Computed values

When Zr2Au3 [P4/nmm, No. 129] is calculated with r²SCAN, the magnetisation is 0.030 T and the spin polarisation at Fermi level is 19 %.

When holes in CaTa2O3(PO4)2 [C2/c, No. 15] is calculated with HSE06 + SOC, the highest power factor over relaxation time (300 K) is 5.0 ×10¹⁰ W/(m K² s), the highest power factor over relaxation time (600 K) is 7.2 ×10¹⁰ W/(m K² s) and the highest power factor over relaxation time (900 K) is 9.9 ×10¹⁰ W/(m K² s).

When Al4SbAs3 [P-43m, No. 215] is calculated with r²SCAN+rVV10 and r²SCAN, the elastic constant (C11) is 108 GPa, the elastic constant (C12) is 52.7 GPa and the elastic constant (C44) is 52.6 GPa.

We ran r²SCAN on the (110) LaYV2O8 surface [I-4m2, No. 119] (top layer 2 O, then LaV, from the bulk band edges) and found that its surface ionization energy is 7.5 eV.

When NaTl4In3Br8 [R-3m, No. 166] is calculated with HSE06, the theoretical band gap is 2.0 eV.

When VN4 [P-1] is calculated with r²SCAN+D3(BJ) (remark: not the ground state), the magnetic moment is 0.4 μB per atom.

When nine-layer rhombohedral BaRuO3 (-3.6% uniaxial deformation along [11-20]) is calculated with r²SCAN+SOC (remark: doubtful: the average over energy may be far from the value at the Fermi level itself, and can even change the other way), the density of states within about 0.4 eV of the Fermi level is 0.568 states/eV per atom.

We ran r²SCAN+rVV10 on K2Se3 [Cmc21, No. 36] (T = 300 K) and found that its lattice thermal conductivity within one 100 nm grain (a) is 0.79 W/(m K), its lattice thermal conductivity within one 100 nm grain (b) is 0.58 W/(m K) and its lattice thermal conductivity within one 100 nm grain (c) is 0.62 W/(m K).

We ran r²SCAN on Ta2Mn3Ni [R-3m, No. 166] and found that its density is 11.6 g/cm³.

We ran r²SCAN on PrRu3B2 [P6/mmm, No. 191] and found that its phonon energy below which half of the resistivity at 77 K lies is 12 meV.

We ran r²SCAN+rVV10 on Cs2Gd2Se3S [P3m1] and found that its band centre from the valence band top (filled shells, Se 4p) is -1.36 eV, its electrons per atom (filled shells, S 3p) is 4.9 and its band centre from the valence band top (filled shells, S 3p) is -1.74 eV.

We ran LDA on CuAl2-type In2Cu and found that its volume is 19 Å³ per atom.

When CsAlW2O8 [P-3m1] is calculated with r²SCAN, the electron mass (in the ab plane) is 5.3 m_e and the electron mass (along c) is 5.2 m_e.

When RbNaNpBr6 [P-31c, No. 163] is calculated with r²SCAN+rVV10, the formation energy is -1.8 eV per atom.

When FeSb2 [I4/mcm, No. 140] is calculated with PBEsol+SOC, the magnetic moment is 0.8 μB per atom.

We ran r²SCAN on a neutral Sn vacancy in IrSn2 [Fm-3m] (Sn-rich) and found that its unrelaxed formation energy is 2.27 eV and its change of net moment is 0.0 μB.

We ran r²SCAN on LaAuGa [P-6m2, No. 187] and found that its states at Fermi level with spin-orbit coupling is 0.45 per eV per atom.

When HfSSe [P63mc] is calculated with HSE06, the theoretical band gap is 1.5 eV.

When the (0001) Mg6IrPd2 surface [P-3m1, No. 164] (8.5-Å-thick slab) is calculated with HSE06, the theoretical band gap is 0.0 eV.

When MnFe6P4 [P-6m2] is calculated with r²SCAN, the plasma frequency is 3.11 eV, the rms Fermi velocity is 2.94 ×10⁵ m/s, the resistivity times mean free path is 18.3 ×10⁻¹⁶ Ω m², the lowest plasma frequency is 2.67 eV, the highest plasma frequency is 3.84 eV and the resistivity times mean free path along best axis is 12.0 ×10⁻¹⁶ Ω m².

We ran HSE06 on Ca2BiMnO6 [P21/c, No. 14] and found that its theoretical band gap is 0.0 eV.

We ran r²SCAN on Ag6Au2Sb [Immm, No. 71] and found that its mean Bader charge (Ag) is 0.10 e, its mean Bader charge (Au) is -0.31 e and its mean Bader charge (Sb) is 0.00 e.

When the Sr vacancy in orthorhombic perovskite SrHfO3 [Pnma, No. 62] is calculated with r²SCAN with HSE06 band edges, the transition level above valence band (+2/+1) is 0.55 eV, the transition level below conduction band (+2/+1) is 5.31 eV, the transition level above valence band (-1/-2) is 1.09 eV and the transition level below conduction band (-1/-2) is 4.77 eV.

When SrCe2S4 [I-42d, No. 122] is calculated with r²SCAN, the nearest neighbours (Ce–S) is 2.87 Å and the nearest neighbours (Sr–S) is 2.97 Å.